DFT results

triclinic Al1 Ga3 O12 Y4 in P$\bar{1}$ | LDA | mean electron effective mass 0.50 m_e
tetragonal Fe1 Pt1 Rh1 in P4/nmm | SCAN+rVV10 | density of states within about 0.2 eV of the Fermi level 0.894 states/eV per atom | spin polarisation near the Fermi level -8.32 % | largest spin moment on one atom 3.193 μB
monoclinic Al4 Ga2 Mg1 N8 Si1 in Pm | the Bethe-Salpeter equation (on r2SCAN's bands) | binding energy of the lowest singlet exciton by the Bethe-Salpeter equation 0.219 eV
AuGa on InAlAs2(110) | r2SCAN with HSE06 band edges (remark: this method failed its lab check) | electron barrier 0.71 eV | hole barrier 0.65 eV